| Formula | Symmetry | Case | Method | Remark | Result |
|---|---|---|---|---|---|
| h-BN | P63/mmc | Be on B's site next to a vacancy of B | HSE06 hybrid DFT | Be_B–v_B(-3) may not be converged; Be_B–v_B can rearrange into a lower defect | transition level ε(-2/-3) measured from the VBM 4.54 eV; transition level ε(-2/-3) measured down from the CBM 1.01 eV |
| trigonal ordered Mg0.5Cd0.5Se | P3m1 | Tm_Cd | r²SCAN+rVV10 with HSE06 band edges | 4f levels left out | transition level ε(+1/0) measured from the VBM 2.33 eV; transition level ε(+1/0) measured down from the CBM 0.04 eV |
| monoclinic BaS2 | C2/c | Cl_S | HSE06 hybrid DFT | further charges may be stable | transition level ε(+1/-1) measured from the VBM 1.54 eV; transition level ε(+1/-1) measured down from the CBM 1.16 eV |
| zinc-blende ZnSe | F-43m | interstitial H | r2SCAN meta-GGA | - | transition level ε(+1/-1) measured from the VBM 1.30 eV |
| zincblende GaAs | F-43m | (O_As–Cu_Ga) defect complex | HSE06 hybrid DFT | - | transition level ε(0/-1) measured from the VBM 0.19 eV; transition level ε(0/-1) measured down from the CBM 1.15 eV |
| SrSnTeO6 | P312 | Te vacancy | HSE06 hybrid DFT | - | transition level ε(-3/-4) measured from the VBM 4.56 eV; transition level ε(-3/-4) measured down from the CBM 0.03 eV |
| orthorhombic Mg2GaSbN4 | Pmn2_1 | V_N, 2a position with (x, y, z) = (0, 0.34, 0.13) | r²SCAN with HSE06 band edges | further charges may be stable | transition level ε(+2/+1) measured from the VBM 0.16 eV; transition level ε(+2/+1) measured down from the CBM 2.48 eV |
| tetragonal MgGa2SiAs4 | I-42m | O_As | r²SCAN with HSE06 band edges | further charges may be stable | transition level ε(+1/-1) measured from the VBM 1.15 eV; transition level ε(+1/-1) measured down from the CBM 0.40 eV |
| hexagonal GaN | - | Sn_Ga | r²SCAN with HSE06 band edges | further charges may be stable | transition level ε(+1/0) measured from the VBM 3.17 eV; transition level ε(+1/0) measured down from the CBM 0.03 eV |
| MgNb2O6 | Pbcn | O vacancy, site 8d at 0.08 0.12 0.59 | HSE06 hybrid DFT | further charges may be stable | transition level ε(+2/+1) measured from the VBM 3.66 eV; transition level ε(+2/+1) measured down from the CBM 1.65 eV; transition level ε(+1/0) measured from the VBM 4.08 eV; transition level ε(+1/0) measured down from the CBM 1.23 eV; transition level ε(0/-1) measured from the VBM 4.13 eV; transition level ε(0/-1) measured down from the CBM 1.18 eV |
| chalcopyrite AgAlSe2 | I-42d | V_Se | DD-RSH-CAM | - | transition level ε(+2/0) measured from the VBM 1.34 eV; transition level ε(+2/0) measured down from the CBM 1.58 eV; transition level ε(0/-1) measured from the VBM 2.36 eV; transition level ε(0/-1) measured down from the CBM 0.55 eV; transition level ε(-1/-2) measured from the VBM 2.90 eV; transition level ε(-1/-2) measured down from the CBM 0.01 eV |
| Rh2O3(II)-type Ga2O3 | - | Mg_Ga | DD-RSH-CAM | - | transition level ε(+1/-1) measured from the VBM 1.93 eV; transition level ε(+1/-1) measured down from the CBM 3.52 eV |
| tetragonal Sc2WO6 | P4_2/mnm | Sc_i | HSE06 hybrid DFT | further charges may be stable | transition level ε(+3/+2) measured from the VBM 3.07 eV; transition level ε(+3/+2) measured down from the CBM 0.86 eV; transition level ε(+2/+1) measured from the VBM 3.41 eV; transition level ε(+2/+1) measured down from the CBM 0.52 eV |
| orthorhombic Mg3WN4 | Pmn2_1 | Li_Mg, 2a position with (x, y, z) = (0, 0.16, 0) | r²SCAN with HSE06 band edges | further charges may be stable | transition level ε(0/-1) measured from the VBM 0.90 eV; transition level ε(0/-1) measured down from the CBM 3.93 eV |
| rhombohedral PtS2 | R-3m | Cl_S | DD-RSH-CAM | - | transition level ε(+1/0) measured from the VBM 1.02 eV; transition level ε(+1/0) measured down from the CBM 0.70 eV; transition level ε(0/-1) measured from the VBM 1.62 eV |
| rhombohedral Ba3Lu4O9 | R3 | Lu_Ba, 3a position with (x, y, z) = (0, 0, 0.16) | r²SCAN with HSE06 band edges | further charges may be stable | transition level ε(+1/-1) measured from the VBM 4.90 eV; transition level ε(+1/-1) measured down from the CBM 0.10 eV |
| triclinic BaAl2(P2O7)2 | P-1 | V_O, Wyckoff position 2i (0.07, 0.68, 0.26) | r²SCAN with HSE06 band edges | - | transition level ε(-1/-2) measured from the VBM 6.81 eV; transition level ε(-1/-2) measured down from the CBM 0.67 eV |
| rhombohedral ordered BaSe0.5S0.5 | R-3m | F_S | r²SCAN+rVV10 with HSE06 band edges | further charges may be stable | transition level ε(+1/0) measured from the VBM 2.87 eV; transition level ε(+1/0) measured down from the CBM 0.04 eV |
| HgCd2S3 | Cmc21 | S vacancy, site 4a at 0 0.17 0.62 | DD-RSH-CAM | further charges may be stable | transition level ε(+2/0) measured from the VBM 1.26 eV; transition level ε(+2/0) measured down from the CBM 0.79 eV |
| orthorhombic La3GaO6 | Cmc2_1 | La_i | DD-RSH-CAM | further charges may be stable | transition level ε(+3/+1) measured from the VBM 4.07 eV; transition level ε(+3/+1) measured down from the CBM 2.67 eV |
| Cu2P7 | C2/m | Cu vacancy, site 4i at 0.38 0 0.21 | HSE06 hybrid DFT | - | transition level ε(0/-1) measured from the VBM 0.04 eV; transition level ε(0/-1) measured down from the CBM 1.24 eV |
| MgSnN2 | Pna21 | Er on Mg's site | r²SCAN with HSE06 band edges | 4f levels left out | transition level ε(+1/0) measured from the VBM 2.24 eV; transition level ε(+1/0) measured down from the CBM 0.03 eV |
| Ge3Si13 | P1 | Al on Ge's site, site 1a at 0.5 0.82 0.06 | r²SCAN with HSE06 band edges | - | transition level ε(0/-1) measured from the VBM 0.03 eV; transition level ε(0/-1) measured down from the CBM 1.07 eV |
| orthorhombic La3InO6 | Cmc2_1 | V_O, 8b position, fractional coordinates 0.16, 0.01, 0.27 | r²SCAN with HSE06 band edges | further charges may be stable | transition level ε(+2/+1) measured from the VBM 3.45 eV; transition level ε(+2/+1) measured down from the CBM 0.83 eV; transition level ε(+1/0) measured from the VBM 3.54 eV; transition level ε(+1/0) measured down from the CBM 0.73 eV |